We ran DFT-PBEsol on ordered Ga0.5In0.5As (space group R-3m) (remark: without LO-TO splitting) and found that its highest phonon wavenumber at q = 0 (without LO–TO splitting) is 148 cm^-1. We ran r2SCAN+U on MnZnO2 (space group I-42d) and found that its nearest-neighbour Zn–O distance is 1.97 angstrom and its nearest-neighbour Mn–O distance is 2.05 angstrom. We ran PET-OMat-S (machine-learned potential) on Cu2PtIr (space group P4mm) (remark: without LO-TO splitting) and found that its highest phonon wavenumber at q = 0 (without LO–TO splitting) is 233 cm^-1. When MoZrTa2P4 (space group Pmm2) is calculated with DFT (r2SCAN) (remark: doubtful), the electron-phonon coupling parameter is 0.115 and the conduction-electron mean free path at 300 K is 15.52 nm. We ran DFT (r2SCAN) on Au3Cu2Pd3 (space group Immm) and found that its density of states at the Fermi level with spin-orbit coupling is 0.28 per eV per atom. We ran r2SCAN+rVV10 on UPtSe4 (space group P2/m) and found that its formation enthalpy is -0.9 eV per atom. When CuRbBr3 (space group I4/mmm) is calculated with r2SCAN+rVV10, the Rb RMS displacement per axis at 0 K is 0.060 angstrom, the Cu RMS displacement per axis at 0 K is 0.053 angstrom and the Br RMS displacement per axis at 0 K is 0.056 angstrom. When a CuZn(110)/rhombohedral trifluoride-type AlF3(11−20) stack is calculated with r2SCAN+rVV10, the separation between the metal and substrate slabs is 2.70 angstrom. When indium tellurate (space group P321) is calculated with DFT (r2SCAN), the electron Fröhlich parameter α_e is 1.23, the electron polaron stabilization energy is 76 meV, the m*_pol (electron) is 0.30 m_e and the ⟨ħω_LO⟩ is 61 meV. We ran DFT-PBEsol on Bi2Pb4O (space group I4/mmm) and found that its cell volume per atom is 29 Å^3/atom. When Ir8Ru (space group I4/mmm) is calculated with DFT (r2SCAN), the incompressibility is 376 GPa. We ran r2SCAN+rVV10 on Cd2TlRb2Br7 (space group I4/mmm) and found that its cell volume per atom is 34 Å^3/atom. We ran hybrid DFT (HSE06) on GaAgGeSe4 (space group I-4) and found that its minimum optical phonon frequency ω_min at the Γ point (imaginary modes negative) is 49.22 cm^-1. We ran DFT (r2SCAN) on ZnCaOSe (space group P63mc) and found that its frequency of the most intense Raman mode is 111 cm^-1, its Raman peak area percent (strongest line) is 24, its Raman efficiency of the strongest peak is 76 ×10⁻⁹ per cm per sr, its Raman efficiency summed over all modes is 320 ×10⁻⁹ per cm per sr and its mean ε_∞ is 4.89. We ran DFT (r2SCAN) on a neutral vacant oxygen site (Va_O) in calcium pyrovanadate (space group C2/m) (Wyckoff position 4i (0.39, 0, 0.71), O-rich limit) and found that its formation energy of the unrelaxed defect is 5.71 eV. We ran hybrid DFT (HSE06) on a neutral Mn vacancy (next to 7 Ni and 5 Pd) in Mn2FePd3Ni6 (space group Amm2) (24-atom cell) and found that its density of electronic states g(E) within roughly 0.4 eV on either side of the Fermi level is 0.328 states/eV per atom, its electron spin polarization in an energy window around E_F is -29.72 %, its net spin magnetic moment per cell is 30.39 μB and its maximum local spin moment is 4.165 μB.